When Ba2Bi (space group Pnma, no. 62) is calculated with r2SCAN+rVV10, the volume is 43 Å³ per atom.
We ran LDA on Au6Si (space group P4/mmm) and found that its volume is 17 Å³ per atom.